{"formula": "ZnGeTeO₆", "sg": "#149", "xc": "r2SCAN meta-GGA", "shear modulus G [GPa]": 66.8, "Young's modulus (Y) [GPa]": 175, "Poisson ratio": 0.31, "mass density [g/cm³]": 6.19, "modulus of hydrostatic compression [GPa]": 144, "universal anisotropy index A^U": 1.1}
{"formula": "Mn₅Rh₆In", "sg": "#71", "xc": "r2SCAN meta-GGA", "volume per atom [Å³/atom]": 14.4}
{"formula": "K₂PdBr₄F₂", "sg": "#12", "xc": "HSE06 hybrid DFT", "calculated bandgap [eV]": 1.36}
{"formula": "MnPtSnO₆", "sg": "#102", "xc": "r2SCAN+U", "principal component of the electric field gradient at the manganese site [×10²¹ V/m²]": 1.61, "EFG asymmetry parameter η at the Mn site": 0.24, "magnitude of e²qQ/h at the Mn site [MHz]": 12.8, "highest Mn NQR frequency [MHz]": 3.80, "principal component of the electric field gradient at the tin site [×10²¹ V/m²]": -6.19, "EFG asymmetry parameter η at the Sn site": 0.88}
{"formula": "Ra₂FeNpO₆", "sg": "#139", "xc": "r2SCAN+U", "magnetic polarization J [T]": 0.38}
{"formula": "Be₃MgS₃Se", "sg": "#156", "xc": "SevenNet-0+D3(BJ) (machine-learned potential)", "remark": "without LO-TO splitting", "highest optical phonon frequency at Γ [cm⁻¹]": 636}
{"formula": "Hf2Pt9Zn", "sg": "P4/mmm", "xc": "r2SCAN meta-GGA", "Fermi-level density of states g(EF) in the presence of SOC [per eV per atom]": 0.56, "spin-orbit-corrected cohesive energy E_coh [eV/atom]": 5.88}
{"formula": "PdAuTe₄", "sg": "#10", "xc": "r2SCAN+rVV10", "worst-axis resistivity scaling figure of merit ρ0 × λ [×10⁻¹⁶ Ω m²]": 17.9}
{"formula": "Ca₂Ni₆P₅", "sg": "#139", "xc": "r2SCAN meta-GGA", "rms electron speed at EF [×10⁶ m/s]": 0.40, "Allen–Dynes logarithmically averaged phonon energy [meV]": 21, "λ-weighted rms phonon frequency √⟨ω²⟩ [meV]": 26, "λ⟨ω²⟩ [meV²]": 230, "phonon energy at which the cumulative electron-phonon coupling λ(ω) reaches half its total [meV]": 19, "phonon cutoff energy [meV]": 46}
{"formula": "C₇H₉N₂NaO₆", "sg": "#2", "xc": "r2SCAN+SOC", "remark": "The undoped crystal's own electrons and holes change the coefficient by 10 μV/K or more up to 10¹⁸ per cm³ at 900 K, and the second set's often at heavier doping and lower temperature too. Those values hang on the gap, and on giving electrons and holes the same relaxation time. r2SCAN usually makes a gap too narrow. HSE06 gives these bands a gap of 2.17 eV; The holes are so heavy that they may hop rather than move in bands, which the calculation assumes", "ratio of electrical conductivity to relaxation time along the highest-conductivity axis at 900 K without doping [×10¹⁸ per Ω m s]": 0.0045, "second-largest eigenvalue of the σ/τ tensor at zero doping and 900 K [×10¹⁸ per Ω m s]": 5.9e-05}
{"formula": "MnAl₄C₂", "sg": "#12", "xc": "r2SCAN meta-GGA", "volume per atom [Å³/atom]": 14.1}
{"formula": "rock-salt InSe", "sg": "Fm-3m", "case": "+3% uniaxial strain along [001], other dimensions held", "xc": "rev-vdW-DF2", "lowest ω_opt(Γ) (< 0 if imaginary) [cm⁻¹]": 55.38}
{"formula": "MnSnVCl₆", "sg": "#163", "xc": "r2SCAN+U+rVV10", "volume per atom [Å³/atom]": 24.5}
{"formula": "NaYGeO4", "sg": "Pnma", "xc": "r2SCAN meta-GGA", "total (electronic + ionic) dielectric constant": 8.4}
{"formula": "CoAl₅(BO₃)₆", "sg": "#14", "xc": "r2SCAN meta-GGA", "net magnetic moment μ [μB per atom]": 0.00}
{"formula": "TiTaNb₆", "sg": "#38", "case": "Zr dopant on a Nb site (Zr_Nb) (site 2 of 4), 1 in every 24 substituted", "xc": "HSEsol", "density of electronic states g(E) within roughly 0.4 eV on either side of the Fermi level [states/eV per atom]": 1.077}